Computed values

DFT (r2SCAN) gives TbVO$_4$ [I4$_1$/amd, No. 141] an energy of formation of -3.31 eV/atom.
HSE06+D3 predicts that BiScTe$_3$ [R3m, No. 160] has an energy of formation of -0.83 eV/atom.
DFT-PBEsol predicts that Ba4CuAuAs2 [P4/mmm] has an energy of formation of -0.74 eV/atom.
r²SCAN+U predicts that NaIn$_2$NpBr$_6$ [R3, No. 146] has an energy of formation of -1.43 eV/atom.
DFT (r2SCAN) gives LiCa$_2$CoH$_6$ [Fm-3m, No. 225] an energy of formation of -0.56 eV/atom.
DFT (r2SCAN) predicts that ErIrGe [Pnma, No. 62] has an energy of formation of -1.05 eV/atom.
DFT (r2SCAN) predicts that Na$_5$MoO$_4$N [Cmcm, No. 63] has an energy of formation of -1.65 eV/atom.
hybrid DFT (HSE06) gives ScOI [C2/m, No. 12] an energy of formation of -2.73 eV/atom.
r²SCAN+rVV10 predicts that C$_{13}$H$_{15}$NOS$_2$ [P2$_1$, No. 4] has an energy of formation of -0.11 eV/atom.
r²SCAN+rVV10 gives C$_{18}$H$_{14}$N$_4$O$_2$S [P-1, No. 2] an energy of formation of 0.01 eV/atom.
r²SCAN+rVV10 predicts that Ag$_2$AsPSe$_4$ [P1, No. 1] has an energy of formation of -0.06 eV/atom.
PBE0 predicts that yellow-phase CsSnI$_3$ [Pnma, No. 62] has an energy of formation of -1.04 eV/atom.
r²SCAN+rVV10 predicts that In$_3$SbSe$_2$ [I4/mmm, No. 139] has an energy of formation of -0.44 eV/atom.
optB86b-vdW predicts that Cs3Cu2I5 [Pnma] has an energy of formation of -1.04 eV/atom.
r²SCAN+rVV10 gives Tl$_4$PbTe$_3$ [I4/mcm, No. 140] an energy of formation of -0.39 eV/atom.
DFT (r2SCAN) gives RbZnPuF$_6$ [Imma, No. 74] an energy of formation of -3.35 eV/atom.
DFT (r2SCAN) gives SrZnAs2 [I4/mmm] an energy of formation of -0.80 eV/atom.
DFT (r2SCAN) gives Ca$_4$Zn$_2$Al [R-3m, No. 166] an energy of formation of -0.16 eV/atom.
DFT (LDA) gives ScPd$_2$Zn [P4/mmm, No. 123] an energy of formation of -0.77 eV/atom.
AM05 gives Pt$_2$B [P6$_3$/mmc, No. 194] an energy of formation of -0.23 eV/atom.
r²SCAN+rVV10 predicts that ScTiMn$_4$ [F-43m, No. 216] (remark: doubtful) has an energy of formation of -0.02 eV/atom.
DFT (LDA) gives Y$_3$Sc$_2$InN$_6$ [P3m1, No. 156] (remark: doubtful: it includes the strain energy of another functional's geometry) an energy of formation of -1.84 eV/atom.
OFR2 predicts that dimorphite (As4S3) [Pnma] has an energy of formation of -0.10 eV/atom.
r²SCAN+rVV10+SOC predicts that In$_2$Te$_2$ClBr [Cm, No. 8] has an energy of formation of -0.79 eV/atom.
DFT (r2SCAN) predicts that Sc$_3$RhIn$_2$ [Cmmm, No. 65] has an energy of formation of -0.67 eV/atom.
r²SCAN+rVV10 gives PtIn$_2$Te$_5$ [P6$_3$mc, No. 186] an energy of formation of -0.30 eV/atom.
rSCAN gives TaTiNbAu [P4mm, No. 99] (remark: doubtful: it includes the strain energy of another functional's geometry) an energy of formation of -0.17 eV/atom.
hybrid DFT (HSE06) gives Mg2GeSn3O6 [Cm] an energy of formation of -1.59 eV/atom.
PET-OMAD-S (machine-learned potential) gives Ag$_5$In [P4/mmm, No. 123] an energy of formation of 0.02 eV/atom.
DFT (LDA) predicts that MoAl5 [P321] (remark: doubtful: it includes the strain energy of another functional's geometry) has an energy of formation of -0.24 eV/atom.
BEEF-vdW predicts that Fe$_2$CoNi$_2$Ir$_7$ [Cmmm, No. 65] (1 + 1 superlattice) (remark: doubtful: it includes the strain energy of another functional's geometry) has an energy of formation of 0.02 eV/atom.
DFT (r2SCAN) predicts that Ni$_4$ZnAl$_2$Ge [I4/mmm, No. 139] has an energy of formation of -0.43 eV/atom.